Computed values

AgMg2GaSe4 [I-42m] by derived from AMSET without the carriers' screening of phonons (r2SCAN's bands fitted to HSE06's, with spin-orbit coupling), and from the phonons' Boltzmann equation (r2SCAN) => peak n-type ZT at 600 K with the lattice thermal conductivity scaled from 300 K 0.1882